- Ti3Rh5 [Cmmm, No. 65]: DFT (r2SCAN) stiffness coefficient c44 128 GPa, stiffness coefficient c55 98.6 GPa, stiffness coefficient c66 117 GPa